Simulation summary

PET-OMat-S (machine-learned potential) predicts that PtNi₃O₈ (P3̄m1) (remark: doubtful: it includes the strain energy of another functional's geometry) has a formation energy referenced to the P3̄m1 phases of NiO₂ and PtO₂ of 7.951 meV per atom.